Calculated properties

Within WC, ordered Zr₀.₅Ti₀.₅GeO₄ (space group Immm) (remark: doubtful: it includes the strain energy of another functional's geometry) is found to have an energy of mixing ΔE_mix (reference states: TiGeO₄ and ZrGeO₄, both in space group Cmmm) of 5.796 meV per atom.